First-principles data

At the SevenNet-0 (machine-learned potential) level, Bi4PO4I (space group C2/m) shows a conventional cell volume (Z = 2) of 395.5 Å³ and a volume per atom of 19.78 Å³. At the HSE06 level, CoSn4 (space group P4/nbm, no. 125) shows a conventional cell volume of 217.2 Å³ and a number of formula units Z of 2. At the PBEsol level, Li8Te3S (space group Pm-3m, no. 221) shows a conventional cell volume of 244.5 Å³ and a number of atoms in the cell of 12. According to MACE-MPA-0 (machine-learned potential), Nb6Ta5Ti (space group Immm, no. 71) has a conventional cell volume (24 atoms) of 435.8 Å³. According to r²SCAN, CsAu2TaTe4 (space group P2, no. 3) has a conventional cell volume (Z = 1) of 313.2 Å³. According to PBEsol, SrRuTeO6 (space group P312, no. 149) has a conventional cell volume (9 atoms) of 127.1 Å³. At the r²SCAN+U+rVV10 level, LiMnO2 (space group P21/c, no. 14) shows a conventional cell volume of 72.40 Å³ and a number of formula units Z of 2. According to PBEsol, Li2CuSbSe4 (space group I-42m) has a conventional cell volume of 375.2 Å³ and a number of formula units Z of 2. According to PET-OMat-S (machine-learned potential), V2CrGaO6 (space group R3, no. 146) has a conventional cell volume (hexagonal axes, Z = 3) of 315.0 Å³. At the r²SCAN level, RbPBr6 (space group C2/m, no. 12) shows a conventional cell volume of 555.9 Å³, a number of formula units Z of 2 and a volume per atom of 34.74 Å³. According to MACE-MPA-0+D3(BJ) (machine-learned potential), Cd3Hg2S4Se (space group R3m, no. 160) has a conventional cell volume (hexagonal axes) of 789.5 Å³ and a number of formula units Z of 3. At the PBEsol level, TiZr8 (space group P6/mmm, no. 191) shows a conventional cell volume (Z = 1) of 193.5 Å³. According to LDA, GaAsP2S6 (space group R3, no. 146) has a conventional cell volume (hexagonal axes, Z = 3) of 629.8 Å³. At the PBE level, rock-salt ScN (space group Fm-3m) shows a conventional cell volume of 92.23 Å³ and a number of formula units Z of 4. According to PBEsol, CuGeO3 (space group P21/c, no. 14) has a conventional cell volume of 205.8 Å³ and a number of formula units Z of 4. According to BEEF-vdW, Cs2Cu2Cl2IBr (space group Amm2) has a conventional cell volume of 553.6 Å³ and a number of atoms in the cell of 16. According to r²SCAN, Ag3Sn2Sb (space group P4/mmm, no. 123) has a conventional cell volume (Z = 1) of 132.1 Å³. According to PBEsol, Cd3HgSeS3 (space group Amm2, no. 38) has a conventional cell volume of 413.1 Å³ and a number of formula units Z of 2. According to r²SCAN+rVV10, GeF4 (space group I4/mmm, no. 139) has a conventional cell volume (Z = 2) of 111.3 Å³ and a volume per atom of 11.13 Å³. At the PBE level, InGa3As2Sb2 (space group P3m1) shows a conventional cell volume of 227.3 Å³, a number of atoms in the cell of 8 and a volume per atom of 28.41 Å³. At the EAM (force field) level, Ag3Al7 (space group C2/m) shows a conventional cell volume of 332.9 Å³ and a number of formula units Z of 2. According to rev-vdW-DF2, Ca2GaSe4 (space group P21/c, no. 14) has a conventional cell volume of 1453 Å³ and a number of formula units Z of 8. According to PET-OMAD-S (machine-learned potential), SrRh2As2 (space group P21/c, no. 14) has a conventional cell volume (Z = 4) of 388.5 Å³ and a volume per atom of 19.43 Å³. At the PBEsol level, FeCo2Ni2 (space group P-1, no. 2) shows a conventional cell volume (5 atoms) of 52.65 Å³. At the r²SCAN level, HfZrN (space group P2/m) shows a conventional cell volume (Z = 2) of 95.64 Å³. According to PET-OMat-S (machine-learned potential), NbWCo3Ni3 (space group Amm2, no. 38) has a conventional cell volume (Z = 2) of 190.7 Å³. At the r²SCAN+rVV10 level, Ta5W (space group C2/m, no. 12) shows a conventional cell volume of 209.9 Å³ and a number of atoms in the cell of 12. According to r²SCAN+U, Ti22Ta2O49 (space group Pm, no. 6) has a conventional cell volume of 832.2 Å³ and a number of atoms in the cell of 73. At the r²SCAN level, FeAl3N4 (space group P-42m, no. 111) shows a conventional cell volume of 594.2 Å³ and a number of atoms in the cell of 56. According to PBEsol, TiWO5 (space group Pmn21, no. 31) has a conventional cell volume of 182.7 Å³, a number of atoms in the cell of 14 and a volume per atom of 13.05 Å³. At the r²SCAN+rVV10 level, Pb2Bi2Te5 (space group P-3m1, no. 164) shows a conventional cell volume (9 atoms) of 311.5 Å³. At the r²SCAN+rVV10 level, Li15Gd2Cu3 (space group P4/mmm, no. 123) shows a conventional cell volume of 398.6 Å³ and a number of formula units Z of 1.